Computed values

cubic BaPbO$_3$ by AM05 -> unit cell volume 78.20 Å³, number of atoms in the cell 5
ordered In$_{0.25}$Al$_{0.75}$P in P3m1, trigonal by CHGNet 0.3.0 (machine-learned potential) -> unit-cell volume (8 atoms) 175.2 Å³
BaRh$_2$Sn in Pmmn, orthorhombic by DFT-HSE06 -> cell volume V 193.1 Å³, number of atoms in the cell 8
Sr4Al2Ge2AsP in Pm by MACE-MPA-0 (machine-learned potential) -> unit-cell volume 294.8 Å³, number of atoms in the cell 10
Ba$_3$Sr$_3$SnPb$_2$Ge$_3$ in C2, monoclinic by DFT-PBEsol -> unit cell volume 806.1 Å³, number of formula units Z 2
Ti2PtAl in F-43m by DFT-r2SCAN -> cell volume (Z = 4) 248.8 Å³
KSr$_5$Ru$_3$Ta$_2$O$_{18}$ in R3, rhombohedral by DFT-r2SCAN -> unit cell volume (hexagonal axes, 87 atoms) 1142 Å³
CuSe in P$\bar{3}$m1, trigonal by r²SCAN+rVV10 -> unit-cell volume (8 atoms) 155.2 Å³, volume per atom 19.40 Å³
HfMoN in P3m1 by SevenNet-l3i5 (machine-learned potential) -> volume of the conventional unit cell 40.45 Å³, number of atoms in the cell 3
NaAlSnO4 in I-4 by HSEsol -> cell volume 214.9 Å³, number of atoms in the cell 14
Ag$_3$CuBe$_2$Si$_2$Se$_8$ in P$\bar{4}$, tetragonal by DFT-r2SCAN -> unit-cell volume 346.9 Å³, number of atoms in the cell 16
Cu3Ta2O8 in P-1 by DFT-HSE06 (remark: not the ground state) -> unit cell volume (Z = 1) 151.7 Å³
CsRbTeBr$_6$ in F$\bar{4}$3m, cubic by SCAN -> conventional cell volume 1296 Å³, number of atoms in the cell 36, volume per atom 36.00 Å³
BiSc$_3$Te$_2$ in Immm, orthorhombic by DFT-PBEsol -> cell volume V 300.0 Å³, number of atoms in the cell 12
W2S3Te in P3m1 by vdW-DF-C09 -> cell volume 114.4 Å³, number of formula units Z 1, volume per atom 19.07 Å³
cubic spinel ZnGa$_2$O$_4$ by DFT-PBE -> conventional cell volume (Z = 8) 604.2 Å³